DFT results

Nb3Ni3C [Fd-3m] | r²SCAN | magnetic moment per atom 0.18 μ_B/atom
WRu4Ga3 [R-3m] | r²SCAN | tungsten 5d occupation number per atom 4.5 | normalized first moment of the occupied W 5d projected density of states about E_F -4.04 eV | ruthenium 4d occupation number per atom 7.4 | normalized first moment of the occupied Ru 4d projected density of states about E_F -2.67 eV | gallium 4s occupation number per atom 1.0 | normalized first moment of the occupied Ga 4s projected density of states about E_F -7.81 eV
CdZn4Se3Te2 [Cm] | HSE06 | theoretical band gap E_g 1.64 eV
CrSeCl [P3m1] | r2SCAN+rVV10 | principal EFG component V_zz at the Cl site -0.78 ×10²¹ V/m² | chlorine electric field gradient (EFG) asymmetry parameter 0.00 | unsigned quadrupole coupling constant (QCC) of Cl 1.55 MHz | highest Cl NQR frequency 0.773 MHz
interfacial Ni_W in WSi2(110)/Si(111), 0.49×10¹⁴ per cm² | r²SCAN (remark: another sort of site lies lower; an idealized interface; this method failed its lab check) | change in n-type Schottky barrier height (doped − undoped) -0.01 eV
BaPdO3 [R-3m] | r²SCAN | conduction-band effective mass 1.50 mₑ
Ca3Sn2Cu2As4 [P-3m1] | HSE06 | lowest optical phonon frequency at Γ (imaginary shown as negative) 31.74 cm-1
ScInF4 [C2/c], p-type transport | r2SCAN + spin-orbit coupling | S (900 K, doping 1e+18 cm⁻³) 694 uV/K | S (900 K, doping 1e+19 cm⁻³) 496 uV/K | S (900 K, doping 1e+20 cm⁻³) 300 uV/K | S (900 K, doping 1e+21 cm⁻³) 117 uV/K
Ba2SrSnSe3S [Pm] | GGA-PBEsol (remark: without LO-TO splitting) | highest optical phonon frequency at Γ 195 cm-1
Rb2HgF6 [Fm-3m] | HSE06 | theoretical direct band gap 2.50 eV | theoretical SOC-corrected band gap 2.39 eV
alpha-CaSiN2 | r²SCAN | E_above_hull 14 meV atom⁻¹ | energy of cohesion 5.52 eV per atom | density 3.31 g cm⁻³
CoGa2Br6Cl2 [C2/m] | r2SCAN+U+rVV10 | average cobalt spin moment with its induced spin polarisation included 3 μB
LiVSi2O6(001) [C2/c], 4.9 Å film | PBEsol+DMFT | maximum long-time d-shell magnetic moment in the paramagnetic phase 1.966 μB | maximum instantaneous local moment of a d shell 2.151 μB
TlCdI3 [Pnma] | r2SCAN+rVV10 | principal EFG component V_zz at the Tl site -1.19 ×10²¹ V/m² | thallium electric field gradient (EFG) asymmetry parameter 0.09 | principal EFG component V_zz at the Cd site -2.62 ×10²¹ V/m² | cadmium electric field gradient (EFG) asymmetry parameter 0.63
I-4 ZnGa2Se4(100) on R-3m Ba3P2O8(01-15) | r2SCAN+rVV10 with HSE06 band edges | valence-band offset (ZnGa2Se4 minus Ba3P2O8) 0.297 eV | conduction-band offset (ZnGa2Se4 minus Ba3P2O8) -4.33 eV
C20H20N4O18Tb2 [P-1] | HSE06 (remark: 4f levels left out) | theoretical monolayer band gap 4.71 eV
Zr3SSe5 [P3m1] | HSE06 | theoretical E_g (direct) 1.706 eV
TcO3F [P21/c], at 300 K | r2SCAN+rVV10 | upper cut-off frequency enclosing 50% of the integrated spectral thermal conductivity κ(ω) for 100 nm grains 48 cm-1 | upper cut-off frequency enclosing 90% of the integrated spectral thermal conductivity κ(ω) for 100 nm grains 239 cm-1
C3H5NO2SZn [P212121] | r2SCAN and r2SCAN+rVV10 | largest linear electro-optic coefficient 0.29 pm/V | max. electro-optic FOM (n³r) 1.65 pm/V | maximum electro-optic figure of merit n³r/ε (ε along the field) 0.34 pm/V
ordered In0.5Al0.5P [I-42d], P_In center, in the growth that favours it most | r2SCAN with HSE06 band edges | defect formation energy with E_F halfway between the VBM and CBM 1.93 eV
hexagonal CrSi2, at 5 GPa | LC-ωPBE | theoretical E_g (direct) 6.165 eV; vs experimental value: CrSi2 (P6222) at ambient pressure: smallest direct gap = 0.67 eV (optical absorption)
C15H17BrO3S [P-1] | r2SCAN+rVV10 | volume per atom 9.4 A^3/atom
K [Fm-3m] | r²SCAN | real permittivity ε′ at 633 nm -3.4 | dielectric loss factor ε″ at 633 nm wavelength 0.27
Sc2AgAl2 [P4/mbm] | r²SCAN | interband ε_2 at 3 eV 8.9 | interband ε_2 at 5 eV 10
double perovskite Ba2ZnMoO6 | r²SCAN | distance between the nearest molybdenum and oxygen atoms 1.93 angstrom | distance between the nearest zinc and oxygen atoms 2.13 angstrom | distance between the nearest barium and oxygen atoms 2.87 angstrom
GaAlSe3 [Cc] | r2SCAN+rVV10 and r2SCAN | wavenumber ν̃ of the most intense IR line 407 cm-1 | intensity of the strongest IR band 255 km/mol | IR intensity summed over all modes 1399 km/mol | max. polar LO freq. 430 cm-1
Sc5ZnAl4 [P4/mmm] | r²SCAN | principal EFG component V_zz at the Zn site 1.23 ×10²¹ V/m² | zinc electric field gradient (EFG) asymmetry parameter 0.00 | unsigned quadrupole coupling constant (QCC) of Zn 3.63 MHz | highest Zn NQR frequency 1.09 MHz
La2Ni3ZnGa4 [P-4m2] | r²SCAN (remark: metallic, and in good metals electrons carry most of the heat) | Pugh's ductility index (B/G) 4.11 | longitudinal sound velocity v_L 4.23 km/s | shear-wave speed c_s 1.81 km/s | mean sound speed 2.05 km/s | Debye temperature θ_D 233 K | minimal lattice thermal conductivity (k_min) 0.64 W/m-K
BaAuGa [P213] | r²SCAN | total e–ph coupling constant 0.19 | Σλ_ν/λ for the three lowest phonon branches (ν = 1–3) 16 % | superconducting T_c 0.00 K | superconducting critical temperature T_c (anisotropic calculation) 0.00 K | electronic heat capacity coefficient renormalised by electron-phonon coupling 1.9 mJ/(K² mol of formula units) | D(E_F) including both spins 0.22 per eV per atom
Hf2ZrCu [P4/mmm] | r²SCAN | ratio of absorption cross-section to particle volume for a small sphere suspended in water at wavelengths of 400 to 700 nm 16 μm²/μm³ | ratio of absorption cross-section to particle volume for a small sphere suspended in water at wavelengths of 700 to 1350 nm 4.3 μm²/μm³
CsZn2BO3Cl2 [R32], F_O center, 1 in 12 | r²SCAN | cell parameter a 5.037 angstrom | cell length c 29.06 angstrom | average distance from the dopant site to its nearest neighbor 1.429 angstrom | lattice volume change on a per-atom basis 2.039 %
Ba2YTi3O8 [P4/mmm] | r2SCAN+U | bulk modulus B_0 140 GPa